| Formula | Space group | Functional | Remark | Formation energy referenced to the F-43m phases of AlSb and InSb [meV per atom] |
|---|---|---|---|---|
| InAlSb2 | P-4m2 | HSE | doubtful: it includes the strain energy of another functional's geometry | 7.782 |